Simulation summary

| Crystal | Symmetry | Functional | Calculated band gap E$_g$ [eV] |
|---|---|---|---|
| Sc$_6$BiSb$_3$Te$_2$ | C2 | SOGGA | 0.00 |
| Li$_2$UMo$_2$O$_{10}$ | P$\bar{1}$ | HSE06 | 4.62 |